[r2SCAN+rVV10] Sb₂Te₃ (C2/m, monoclinic), 121Sb Mössbauer parameters: average isomer shift relative to InSb = -5.16 mm/s
[DFT-r2SCAN] SrPt₂Sb₂ (P4/nmm, tetragonal), 121Sb Mössbauer parameters: average isomer shift relative to InSb = 0.54 mm/s